DFT results

With PBEsol, we obtain for rhombohedral Bi (space group R-3m, #166) a lowest zone-center optical phonon frequency (negative if imaginary) of 66.24 cm^-1.
Calculations on Y2ZrP3 (space group I4/mmm) with MACE-MPA-0 (machine-learned potential) yield a lowest zone-center optical phonon frequency (negative if imaginary) of 96.33 cm^-1.